CH7CuN9 in C2/c
functional: r2SCAN+rVV10
average QTAIM charge of Cu: 1.16 e
average QTAIM charge of C: 1.08 e
average QTAIM charge of N: -0.56 e
average QTAIM charge of H: 0.40 e